FeCm3O6 (space group Cmc21) | r²SCAN+U | computed least direct gap 2.33 eV | computed band gap with spin-orbit coupling 2.02 eV